formula	symmetry	theory	result
LaI2Br	Cmcm	r2SCAN+rVV10	electron effective mass parallel to the layers 2.0 mₑ; DOS effective mass m_d* of the conduction band 1.8 mₑ; effective density of states in the conduction band at 300 K 6.3e+19 cm^-3; gap to the next-higher conduction band 0.08 eV; valence-band hole effective mass 0.90 mₑ; effective mass of holes within the layers 0.66 mₑ
NbP2Se6	P1	r2SCAN+rVV10	electron effective mass parallel to the layers 1.6 mₑ; DOS effective mass m_d* of the conduction band 2.0 mₑ; effective density of states in the conduction band at 300 K 7e+19 cm^-3; separation between the lowest conduction band and the next one of the same spin 0.08 eV; spin splitting between the conduction band edges 0.16 eV; valence-band hole effective mass 3.3 mₑ
C4H6CuO6	P21/c	r2SCAN+rVV10	electron effective mass parallel to the layers 17 mₑ; DOS effective mass m_d* of the conduction band 11 mₑ; effective density of states in the conduction band at 300 K 9.3e+20 cm^-3; separation between the lowest conduction band and the next one of the same spin 0.00 eV; spin splitting between the conduction band edges 2.78 eV; valence-band hole effective mass 9.1 mₑ
NiMn₅Br₁₂	C2/m	r2SCAN+U+rVV10	electron effective mass parallel to the layers 25 mₑ; DOS effective mass m_d* of the conduction band 15 mₑ; effective density of states in the conduction band at 300 K 1.4e+21 cm^-3; separation between the lowest conduction band and the next one of the same spin 0.00 eV; spin splitting between the conduction band edges 1.12 eV; valence-band hole effective mass 2.3 mₑ
AgMn(IO₃)₃	P1̄	r2SCAN+rVV10	electron effective mass parallel to the layers 1.6 mₑ; DOS effective mass m_d* of the conduction band 3.4 mₑ; effective density of states in the conduction band at 300 K 1.6e+20 cm^-3; separation between the lowest conduction band and the next one of the same spin 0.02 eV; valence-band hole effective mass 31 mₑ; effective mass of holes within the layers 25 mₑ